Q: What does r2SCAN+U+rVV10 give for CuSe2O5 in C2/c?
A: The bulk modulus is 32 GPa.

Q: What does r2SCAN+rVV10 give for Sn3Se3S in P21/m?
A: The bulk modulus is 34 GPa.

Task: estimate the PBEsol result for BaSrHgSn in F-43m.
Answer: bulk modulus 32 GPa

Task: estimate the r2SCAN+rVV10 result for ordered Ba<sub>0.5</sub>Sr<sub>0.5</sub>O in R-3m.
Answer: bulk modulus 87 GPa

Task: estimate the r2SCAN result for V5Se2S2 in C2/m.
Answer: bulk modulus 59 GPa

Task: estimate the r2SCAN result for Sc<sub>4</sub>CSb<sub>2</sub> in I4/mmm.
Answer: bulk modulus 84 GPa

Q: What does r2SCAN give for Mn<sub>6</sub>AlSi in P4/mmm?
A: The bulk modulus is 106 GPa.

Task: estimate the r2SCAN result for BaSrSn in F-43m.
Answer: bulk modulus 24 GPa

Task: estimate the r2SCAN result for ZnGa<sub>6</sub>GeP<sub>8</sub> in P-42m.
Answer: bulk modulus 87 GPa

Task: estimate the PBEsol result for YScAl<sub>4</sub> in F-43m.
Answer: bulk modulus 88 GPa

Task: estimate the PET-OMat-S (machine-learned potential) result for Fe<sub>12</sub>Ga<sub>3</sub>Ge in Imm2.
Answer: bulk modulus 119 GPa

Task: estimate the optPBE-vdW result for ordered MgSe<sub>0.25</sub>S<sub>0.25</sub>Te<sub>0.5</sub> in Aem2.
Answer: bulk modulus 42 GPa